Simulation summary

compound & symmetry & functional & ħω_p [eV] & Fermi-surface rms average of vF [×10⁵ m/s] & λ × ρ0 [×10⁻¹⁶ Ω m²] & minimum plasma energy ħω_p [eV] & maximum plasma frequency [eV] & best-axis ρλ [×10⁻¹⁶ Ω m²] \\
\hline
monoclinic ZnTaTi3 & C2/m, monoclinic & r²SCAN & 1.60 & 1.36 & 28.9 & 1.50 & 1.66 & 27.4 \\
orthorhombic Sn5Zn3Ba2 & Ibam, orthorhombic & r²SCAN & 4.24 & 8.07 & 23.8 & 1.88 & 5.09 & 17.1 \\